Crystal  Space group  Method  Remark  Formation energy from the elements [eV atom⁻¹]  experiment
InTaSe2  P-6m2  r2SCAN  -  -0.71  -
LuAu2  I4/mmm  PBE0  -  -0.87  -
AuInSb  I4mm  MACE-MPA-0 (machine-learned potential)  -  0.03  -
Cs8ThPt6  R-3  r2SCAN+rVV10  -  -0.21  -
Ba2SrIn  P4/mmm  rev-vdW-DF2  -  -0.24  -
Cs4CrTe4  I-42m  BEEF-vdW  doubtful: it includes the strain energy of another functional's geometry  -0.82  -
V2O5·H2O  P1  r2SCAN+D4  -  -2.02  -
Cs2KTl3F6  C2/m  r2SCAN  -  -2.35  -
Zr(CO3)2  C2/c  r2SCAN+rVV10  -  -2.16  -
RbTlAu2I4  I222  SevenNet-0 (machine-learned potential)  -  -0.71  -
Ti2Cu3Ga3  Pmmm  r2SCAN  -  -0.28  -
AgCl  Pm-3m  r2SCAN+rVV10  -  -0.57  AgCl (Fm-3m): formation enthalpy -127 kJ/mol (298.15 K)
Rh2Pt  Immm  r2SCAN  -  -0.02  -
ZnNiN  P4/mmm  vdW-DF2  -  0.06  -
Rb2InLaS4  P2/m  SevenNet-l3i5 (machine-learned potential)  -  -1.36  -
MgSn2Cl6  C2/m  HSE06  doubtful: it includes the strain energy of another functional's geometry  -1.30  -
LuSc5Se4Te4  P-1  MACE-MPA-0 (machine-learned potential)  -  -1.51  -
Zr2Ti2C3  C2/m  r2SCAN  -  -0.93  -
CsCu3Zn2Ti2O10Cl  P-3m1  r2SCAN  -  -1.84  -
Bi2AlS4Cl  C2/m  r2SCAN+rVV10  -  -0.84  -
LaMg2Ag4  I4/mmm  r2SCAN  -  -0.27  -
ScRhCuSi2  I-4m2  LDA  doubtful: it includes the strain energy of another functional's geometry  -0.77  -
MgVH6  R-3m  RPA@PBEsol  doubtful: it includes the strain energy of another functional's geometry  0.41  -
KNa3N4Cl2  Cm  r2SCAN  -  -0.87  -